{"compound": "In₂Ga", "space_group": "P6̄2m", "method": "LDA", "unit-cell volume [Å³]": 201.3, "number of formula units Z": 3}
{"compound": "HgZnSSe", "space_group": "P3m1", "method": "PBE", "unit cell volume [Å³]": 403.3, "number of atoms in the cell": 16}